Simulation summary

When Ca vacancy in CaAl2Te4 in P4/nbm is calculated with r²SCAN+rVV10 with HSE06 band edges, the zero-phonon line energy E_ZPL for capture of an electron by the defect with charge 0 is 1.43 eV, the structural relaxation energy after a defect of charge 0 captures an electron is 0.94 eV, the mean phonon energy ħω for electron capture at q = 0 is 17 meV and the classical barrier height Eb for radiationless electron capture at defect charge 0 is 0.06 eV.
When Co substituting for Te in Bi2O10Te2W in C2/c, no. 15 is calculated with r²SCAN+rVV10 with HSE06 band edges (remark: further charges may be stable), the zero-phonon line for hole capture in charge state -2 is 2.12 eV, the relaxation energy for hole capture in charge state -2 is 0.79 eV, the average vibrational quantum for hole capture by a center of charge -2 is 61 meV, the lower bound on the electron–phonon coupling strength (Huang–Rhys S) for hole capture at defect charge -2 is 13.0, the classical barrier ΔEb for non-radiative hole capture in the -2 charge state is 0.55 eV and the PL peak position for radiative hole capture by the -2 charge state is 1.33 eV.
We ran r²SCAN with HSE06 band edges on Sn substituting for Y in cubic yttria in Ia-3, no. 206 (site 8a at 0 0 0) and found that its zero-phonon line for hole capture in charge state -1 is 3.61 eV, its relaxation energy for hole capture in charge state -1 is 1.26 eV, its average vibrational quantum for hole capture by a center of charge -1 is 48 meV, its lower bound on the electron–phonon coupling strength (Huang–Rhys S) for hole capture at defect charge -1 is 26.2, its classical barrier ΔEb for non-radiative hole capture in the -1 charge state is 1.09 eV and its PL peak position for radiative hole capture by the -1 charge state is 2.35 eV.
When Sr on Rb's site in RbBaScSi3O9 in P21/c is calculated with r²SCAN with HSE06 band edges (remark: further charges may be stable), the zero-phonon line for hole capture in charge state 0 is 5.33 eV, the relaxation energy for hole capture in charge state 0 is 0.86 eV, the average vibrational quantum for hole capture by a center of charge 0 is 64 meV, the lower bound on the electron–phonon coupling strength (Huang–Rhys S) for hole capture at defect charge 0 is 13.3, the classical barrier ΔEb for non-radiative hole capture in the 0 charge state is 5.86 eV and the PL peak position for radiative hole capture by the 0 charge state is 4.48 eV.
When the Al vacancy in AlN2Sc in Pmc21, no. 26 is calculated with r²SCAN with HSE06 band edges, the zero-phonon line energy E_ZPL for capture of an electron by the defect with charge -2 is 2.25 eV, the structural relaxation energy after a defect of charge -2 captures an electron is 0.77 eV, the mean phonon energy ħω for electron capture at q = -2 is 63 meV, the lower bound on the Huang–Rhys factor S for electron capture in charge state -2 is 12.1, the classical barrier height Eb for radiationless electron capture at defect charge -2 is 0.71 eV and the luminescence band maximum for radiative capture of an electron by the defect with charge -2 is 1.48 eV.
We ran r²SCAN with HSE06 band edges on the Ba vacancy in orthorhombic barium fluoride and found that its zero-phonon line energy E_ZPL for capture of an electron by the defect with charge -1 is 6.53 eV, its structural relaxation energy after a defect of charge -1 captures an electron is 1.85 eV, its mean phonon energy ħω for electron capture at q = -1 is 24 meV, its lower bound on the Huang–Rhys factor S for electron capture in charge state -1 is 76.1, its classical barrier height Eb for radiationless electron capture at defect charge -1 is 2.95 eV and its luminescence band maximum for radiative capture of an electron by the defect with charge -1 is 4.67 eV.
When a Ti antisite on the Zn site in B2O6TiZn in P21/c, no. 14 is calculated with r²SCAN with HSE06 band edges (remark: further charges may be stable), the zero-phonon line for hole capture in charge state +1 is 3.03 eV, the relaxation energy for hole capture in charge state +1 is 0.88 eV, the average vibrational quantum for hole capture by a center of charge +1 is 90 meV, the lower bound on the electron–phonon coupling strength (Huang–Rhys S) for hole capture at defect charge +1 is 9.7 and the PL peak position for radiative hole capture by the +1 charge state is 2.15 eV.
When Mg substituting for Dy in ClDyMoO4 in C2/m, no. 12 is calculated with r²SCAN with HSE06 band edges, the zero-phonon line energy E_ZPL for capture of an electron by the defect with charge 0 is 2.67 eV, the structural relaxation energy after a defect of charge 0 captures an electron is 1.42 eV, the mean phonon energy ħω for electron capture at q = 0 is 35 meV, the lower bound on the Huang–Rhys factor S for electron capture in charge state 0 is 40.1, the classical barrier height Eb for radiationless electron capture at defect charge 0 is 0.28 eV and the luminescence band maximum for radiative capture of an electron by the defect with charge 0 is 1.25 eV.
When Sb substituting for Se in As2CsSe3 in Pnma, no. 62 (site 4c at 0.09 0.25 0.59) is calculated with r²SCAN+rVV10 with HSE06 band edges, the zero-phonon line energy E_ZPL for capture of an electron by the defect with charge 0 is 1.23 eV, the structural relaxation energy after a defect of charge 0 captures an electron is 0.27 eV, the mean phonon energy ħω for electron capture at q = 0 is 18 meV, the lower bound on the Huang–Rhys factor S for electron capture in charge state 0 is 15.0, the classical barrier height Eb for radiationless electron capture at defect charge 0 is 0.84 eV and the luminescence band maximum for radiative capture of an electron by the defect with charge 0 is 0.96 eV.
When P substituting for Si in orthoenstatite magnesium metasilicate (site 8c at 0.05 0.73 0.66) is calculated with r²SCAN with HSE06 band edges, the zero-phonon line for hole capture in charge state 0 is 5.15 eV, the relaxation energy for hole capture in charge state 0 is 3.36 eV, the average vibrational quantum for hole capture by a center of charge 0 is 62 meV, the lower bound on the electron–phonon coupling strength (Huang–Rhys S) for hole capture at defect charge 0 is 54.3, the classical barrier ΔEb for non-radiative hole capture in the 0 charge state is 0.24 eV and the PL peak position for radiative hole capture by the 0 charge state is 1.78 eV.
We ran hybrid DFT (HSE06) on Bi on Ge's site in Bi2GeO5 in Cmc21 and found that its zero-phonon line energy E_ZPL for capture of an electron by the defect with charge 0 is 2.62 eV, its structural relaxation energy after a defect of charge 0 captures an electron is 1.42 eV, its mean phonon energy ħω for electron capture at q = 0 is 46 meV, its classical barrier height Eb for radiationless electron capture at defect charge 0 is 0.25 eV, its luminescence band maximum for radiative capture of an electron by the defect with charge 0 is 1.20 eV and its full width at half maximum of the emission band at 300 K for electron capture at charge 0 is 0.71 eV.
When the In vacancy in calcium indium sulfide in Cccm, no. 66 is calculated with r²SCAN with HSE06 band edges, the zero-phonon line energy E_ZPL for capture of an electron by the defect with charge -2 is 1.39 eV, the structural relaxation energy after a defect of charge -2 captures an electron is 0.63 eV, the mean phonon energy ħω for electron capture at q = -2 is 21 meV, the lower bound on the Huang–Rhys factor S for electron capture in charge state -2 is 30.0, the classical barrier height Eb for radiationless electron capture at defect charge -2 is 0.23 eV and the luminescence band maximum for radiative capture of an electron by the defect with charge -2 is 0.76 eV.